Computed values

Q: What does r2SCAN give for CrSiAsO (Pmc21, #26)?
A: The energy above hull (E_hull) is 439 meV/atom, the E_coh is 4.37 eV atom⁻¹ and the ρ_calc is 4.45 g/cm³.

Q: What does r2SCAN+U+rVV10 shifted to the HSE06 gap give for TiVBr6 (P-31m, #162)?
A: The refractive index in the long-wavelength limit is 2.38, the electronic contribution to the dielectric constant is 5.69, the zero-frequency electronic birefringence Δn(0) is 0.654, the Δn at 589 nm is 2.046, the photon energy at which the direct absorption coefficient reaches 1 μm⁻¹ is 1.45 eV and the computed absorption onset energy minus bandgap is 0.01 eV.

Q: What does r2SCAN with hybrid band edges give for the amorphous Al0.5Zr0.5O1.07N0.46/gallium nitride interface (remark: a learned potential made the glass)?
A: The VBO (barrier for holes) is 0.116 eV.

Task: estimate the HSE06 result for Sr2GeO2Te2 (C2/m, #12) (external pressure of 1.5 GPa).
Answer: computed minimum vertical band gap 1.484 eV

Q: What does PBEsol give for Ti4Pt3Cu (Pmmm)?
A: The lowest q = 0 optical phonon frequency ν_opt (minus sign if imaginary) is 55.96 cm^-1.

Task: estimate the PET-MAD-S 1.6 (machine-learned potential) result for ScNi4Au (F-43m, #216).
Answer: lowest q = 0 optical phonon frequency ν_opt (minus sign if imaginary) 118.7 cm^-1

Q: What does r2SCAN give for ThOs2B2 (Fddd, #70)?
A: The highest Th NQR frequency is 294 MHz, the V_zz(B) is -1.19 ×10²¹ V/m² and the asymmetry parameter of the electric field gradient at B is 0.86.

Q: What does r2SCAN give for Hf5PtZn4 (P4/mmm, #123)?
A: The ρλ figure of merit along the worst transport axis is 34.2 ×10⁻¹⁶ Ω m².

Q: What does r2SCAN give for Sc2Co3Ir (01-12) (R-3m, #166) (outermost layer a half-occupied layer of Co, subsurface Sc)?
A: The atom-projected moment m of the Co atoms closest to the surface is 1.84 Bohr magnetons.

Task: estimate the r2SCAN+rVV10 result for RbAuTe (Pmma, #51) (T/K = 300).
Answer: lattice contribution to the thermal conductivity parallel to a 1.0 W m-1 K-1, κ_ph ∥ b 0.38 W m-1 K-1 and c-axis lattice thermal conductivity 0.51 W m-1 K-1

Task: estimate the r2SCAN result for Y2CoRh (Amm2, #38).
Answer: Y 4d partial density of states at the Fermi level per eV per Y atom 0.32, Co 3d partial density of states at the Fermi level per eV per Co atom 0.24 and Rh 4d partial density of states at the Fermi level per eV per Rh atom 0.15

Q: What does r2SCAN with HSE06's shift give for amorphous Al54Hf25La21 oxide (remark: a learned potential made the glass)?
A: The computed optical band gap (Tauc) is 5.883 eV and the RI at 633 nm is 1.875.